Calculated properties

ordered Ba0.25Sr0.75O (Pm-3m, #221) by r2SCAN + SOC => coefficient α of the linear-in-k spin splitting in the conduction band 0.00 eV Å
cubic perovskite BaO3Ti by r2SCAN + SOC => coefficient α of the linear-in-k spin splitting in the conduction band 0.00 eV Å